Calculated properties

Crystal  Theory  Remark  Specific mass [g/cm3]
non-crystalline Hf-Si-Sc-O (cation ratio Hf:Si:Sc = 56:29:15)  r²SCAN+rVV10  a learned potential made the glass  6.50